Task: estimate the HSE06 result for CuAl2-type NiTa₂.
Answer: volume of the conventional unit cell 185.3 Å³ and number of atoms in the cell 12